Computed values

LaAl0.25Sc0.75O3/PbSnO3 on LaAl0.25Sc0.75O3(001) was studied in a dielectric-dependent hybrid + spin-orbit coupling (remark: this method failed a lab check: barrier for electrons), where its conduction band offset (PbSnO₃ relative to LaAl₀.₂₅Sc₀.₇₅O₃) equals -2.726 eV.